Computed values

DFT-r2SCAN predicts that CuNi (space group P-6m2) has a reflectivity at 450 nm of 60 %, a reflectivity at 550 nm of 64 %, a reflectivity at 633 nm of 66 % and a reflectivity at 650 nm of 66 %.
DFT-r2SCAN predicts that GaIr2Sr2Zn3 (space group Cm) has a reflectivity at 450 nm of 53 %, a reflectivity at 550 nm of 58 %, a reflectivity at 633 nm of 57 % and a reflectivity at 650 nm of 57 %.
DFT-r2SCAN predicts that CuIn2 (space group Fm-3m) has a reflectivity at 450 nm of 83 %, a reflectivity at 550 nm of 81 %, a reflectivity at 633 nm of 70 % and a reflectivity at 650 nm of 67 %.
DFT-r2SCAN gives Rh2SiY2 (space group C2/c) a reflectivity at 450 nm of 47 %, a reflectivity at 550 nm of 49 %, a reflectivity at 633 nm of 51 % and a reflectivity at 650 nm of 52 %.
r2SCAN+rVV10 gives Cs2PaPb2S6 (space group C2/m) a reflectivity at 450 nm of 24 %, a reflectivity at 550 nm of 20 %, a reflectivity at 633 nm of 17 % and a reflectivity at 650 nm of 16 %.
DFT-r2SCAN predicts that Ca6Ge2NO (space group Fm-3m) has a reflectivity at 450 nm of 31 %, a reflectivity at 550 nm of 27 %, a reflectivity at 633 nm of 22 % and a reflectivity at 650 nm of 21 %.
DFT-r2SCAN gives Al4AuPd3Sr2 (space group P-4m2) a reflectivity at 450 nm of 65 %, a reflectivity at 550 nm of 73 %, a reflectivity at 633 nm of 73 % and a reflectivity at 650 nm of 73 %.
DFT-r2SCAN predicts that LaAgAu (space group P-6m2) has a reflectivity at 450 nm of 54 %, a reflectivity at 550 nm of 55 %, a reflectivity at 633 nm of 64 % and a reflectivity at 650 nm of 68 %.
r2SCAN+rVV10 gives ordered YTe0.25Se0.75 (space group P63/mmc) a reflectivity at 450 nm of 19 %, a reflectivity at 550 nm of 57 %, a reflectivity at 633 nm of 73 % and a reflectivity at 650 nm of 75 %.
r2SCAN+rVV10 predicts that SnTe2 (space group I4/mmm) has a reflectivity at 450 nm of 63 %, a reflectivity at 550 nm of 63 %, a reflectivity at 633 nm of 59 % and a reflectivity at 650 nm of 57 %.
DFT-r2SCAN gives Y4CoAu3 (space group P4/mmm) a reflectivity at 450 nm of 36 %, a reflectivity at 550 nm of 38 %, a reflectivity at 633 nm of 45 % and a reflectivity at 650 nm of 47 %.
DFT-r2SCAN predicts that AsTeZr2 (space group P63/mmc) has a reflectivity at 450 nm of 38 %, a reflectivity at 550 nm of 39 %, a reflectivity at 633 nm of 45 % and a reflectivity at 650 nm of 45 %.
DFT-r2SCAN gives Au9Ga3La (space group C2/m) a reflectivity at 450 nm of 56 %, a reflectivity at 550 nm of 64 %, a reflectivity at 633 nm of 70 % and a reflectivity at 650 nm of 71 %.
DFT-r2SCAN predicts that ordered BaGe0.5Si0.5 (space group Amm2) has a reflectivity at 450 nm of 44 %, a reflectivity at 550 nm of 42 %, a reflectivity at 633 nm of 38 % and a reflectivity at 650 nm of 37 %.
DFT-r2SCAN gives Ag3BaZn2 (space group Cmcm) a reflectivity at 450 nm of 63 %, a reflectivity at 550 nm of 69 %, a reflectivity at 633 nm of 70 % and a reflectivity at 650 nm of 71 %.
DFT-r2SCAN predicts that In3RhZr12 (space group P4/mmm) has a reflectivity at 450 nm of 53 %, a reflectivity at 550 nm of 59 %, a reflectivity at 633 nm of 61 % and a reflectivity at 650 nm of 61 %.
DFT-r2SCAN gives IrMgNiZn (space group F-43m) a reflectivity at 450 nm of 57 %, a reflectivity at 550 nm of 59 %, a reflectivity at 633 nm of 62 % and a reflectivity at 650 nm of 63 %.
DFT-r2SCAN predicts that Au5Ca2InPd2 (space group P4/mbm) has a reflectivity at 450 nm of 51 %, a reflectivity at 550 nm of 59 %, a reflectivity at 633 nm of 69 % and a reflectivity at 650 nm of 70 %.
DFT-r2SCAN gives Ca2Rh4GeP3 (space group P-4m2) a reflectivity at 450 nm of 42 %, a reflectivity at 550 nm of 52 %, a reflectivity at 633 nm of 57 % and a reflectivity at 650 nm of 57 %.
DFT-r2SCAN gives BNRhSr (space group P4/nmm) a reflectivity at 450 nm of 42 %, a reflectivity at 550 nm of 45 %, a reflectivity at 633 nm of 47 % and a reflectivity at 650 nm of 47 %.
DFT-r2SCAN predicts that AlIn2Zr (space group I-4m2) has a reflectivity at 450 nm of 60 %, a reflectivity at 550 nm of 56 %, a reflectivity at 633 nm of 51 % and a reflectivity at 650 nm of 50 %.
DFT-r2SCAN predicts that L10 CoPt (space group P4/mmm) has a reflectivity at 450 nm of 64 %, a reflectivity at 550 nm of 65 %, a reflectivity at 633 nm of 64 % and a reflectivity at 650 nm of 64 %.
DFT-r2SCAN predicts that CoIrMnV (space group Pmmm) has a reflectivity at 450 nm of 57 %, a reflectivity at 550 nm of 59 %, a reflectivity at 633 nm of 55 % and a reflectivity at 650 nm of 55 %.
DFT-r2SCAN gives Cu2YZn10 (space group Fmmm) a reflectivity at 450 nm of 62 %, a reflectivity at 550 nm of 61 %, a reflectivity at 633 nm of 63 % and a reflectivity at 650 nm of 63 %.